DFT results

BaIr2O5 (P-1)
functional: DFT (r2SCAN)
unit cell volume (Z = 2): 211.0 Å³

BaRh2B2 (I4/mmm)
functional: DFT (PBEsol)
unit cell volume (Z = 2): 169.8 Å³
volume per atom: 16.98 Å³

WMn2B2 (P4_2/mnm)
functional: DFT (r2SCAN)
unit cell volume: 198.4 Å³
number of atoms in the cell: 20

PbAlGaO4 (Cc)
functional: SevenNet-l3i5 (machine-learned potential)
unit cell volume: 427.2 Å³
number of atoms in the cell: 28

SrCo2As2 (I4/mmm)
functional: DFT (PBEsol)
unit cell volume: 174.7 Å³
number of formula units Z: 2

ScVO4 (Cmcm)
functional: DFT (r2SCAN)
unit cell volume (Z = 4): 312.2 Å³
volume per atom: 13.01 Å³

cubic BaSnO3
functional: rigid-ion Morse (force field)
unit cell volume: 70.20 Å³
number of formula units Z: 1

Ba2SrSi6 (C2/m)
functional: DFT (PBEsol)
unit cell volume (Z = 2): 430.8 Å³

GdB2C2 (P4/mbm)
functional: DFT (PBE)
unit cell volume (10 atoms): 105.4 Å³
volume per atom: 10.54 Å³

Cu3Ag3Sn4Si6P12 (R3m)
functional: hybrid DFT (HSE06)
unit cell volume (hexagonal axes): 1612 Å³
number of formula units Z: 3
volume per atom: 19.19 Å³

Sc6CdB2Sb (P4/mmm)
functional: DFT (PBEsol)
unit cell volume: 196.4 Å³
number of formula units Z: 1

CaTi2Ir2 (I4/mmm)
functional: hybrid DFT (HSE06)
unit cell volume (Z = 2): 192.7 Å³

C16H12CdN2O8 (P2/c)
functional: r2SCAN+rVV10
unit cell volume (Z = 2): 817.4 Å³

Rb2AgF5 (P4/mmm)
functional: DFT (LDA)
unit cell volume (Z = 1): 135.6 Å³

NaScZn4As4 (P2/m)
functional: PET-OMat-S (machine-learned potential)
unit cell volume: 201.2 Å³
number of atoms in the cell: 10

NiAgCu2 (I-4m2)
functional: DFT (r2SCAN)
unit cell volume (Z = 2): 101.1 Å³

TiNi5 (F-43m)
functional: EAM (force field)
unit cell volume (24 atoms): 292.6 Å³
volume per atom: 12.19 Å³

Cu2GaAlTe4 (I-4)
functional: r2SCAN+rVV10
unit cell volume: 431.5 Å³
number of formula units Z: 2

CdZn2STe2 (C222)
functional: HISS
unit cell volume (Z = 2): 294.2 Å³

Ti2VZnC (P4/mmm)
functional: DFT (r2SCAN)
unit cell volume (5 atoms): 68.70 Å³

In3GaAl4SbAs7 (Pm)
functional: DFT (PBEsol)
unit cell volume: 408.8 Å³
number of formula units Z: 1

C4Cl3CoO4Si (R3)
functional: r2SCAN+D3(BJ)
unit cell volume (hexagonal axes, Z = 3): 732.7 Å³

MgAsP (Pna21)
functional: DFT (r2SCAN)
unit cell volume (Z = 4): 298.8 Å³

Ca2NiSi (R3m)
functional: r2SCAN+rVV10
unit cell volume (hexagonal axes): 312.4 Å³
number of formula units Z: 3
volume per atom: 26.03 Å³

SiPt (I-4m2)
functional: DFT (PBE)
unit cell volume (4 atoms): 63.50 Å³

fluorite-type AuGa2
functional: revPBE+D3
unit cell volume (12 atoms): 224.9 Å³

Rb5AuO2Te (P4/mmm)
functional: OFR2
unit cell volume (Z = 1): 296.7 Å³

SrSn2Te3 (P-3m1)
functional: TM
unit cell volume (Z = 1): 199.8 Å³
volume per atom: 33.29 Å³

Ni2ScRuO6 (R3)
functional: r2SCAN+U
unit cell volume (hexagonal axes): 315.9 Å³
number of atoms in the cell: 30
volume per atom: 10.53 Å³

RhNiCu2 (R-3m)
functional: PET-OMat-S (machine-learned potential)
unit cell volume (hexagonal axes): 147.4 Å³
number of atoms in the cell: 12
volume per atom: 12.28 Å³

ZrTaNb2N4 (P3m1)
functional: DFT (r2SCAN)
unit cell volume: 87.49 Å³
number of formula units Z: 1
volume per atom: 10.94 Å³

Sr3Si2P4 (C2/c)
functional: DFT (r2SCAN)
unit cell volume: 905.2 Å³
number of atoms in the cell: 36